Simulation summary

crystal  space group  case  method  maximum power factor divided by relaxation time at 300 K [×10¹⁰ W/(m K² s)]  maximum power factor divided by relaxation time at 600 K [×10¹⁰ W/(m K² s)]  maximum power factor divided by relaxation time at 900 K [×10¹⁰ W/(m K² s)]
Ba4AsPO  Cmcm  holes  HSE06+SOC  7.9  21  32